Computed values

| Formula | Theory | Result |
|---|---|---|
| P41212 SiO2(100) on Aea2 Si2CN4(100) | r2SCAN+rVV10 | shortest interatomic distance across the interface 1.61 Å |
| lanthanum(0001) (P6_3/mmc)/Cu2SiS3(010) (Cc) interface | r2SCAN+rVV10 | shortest interatomic distance across the interface 2.80 Å; interfacial dipole shift -1.28 eV |
| YGa2(0001) (P6/mmm)/vanadium pentoxide (001) (P2_1/m) interface | r2SCAN+rVV10 | shortest interatomic distance across the interface 2.19 Å; interfacial dipole shift -3.37 eV |
| ruthenium(0001) (P6_3/mmc)/copper gallium sulfide (103) (I-42d) interface | r2SCAN+rVV10 | shortest interatomic distance across the interface 2.29 Å; interfacial dipole shift -0.22 eV |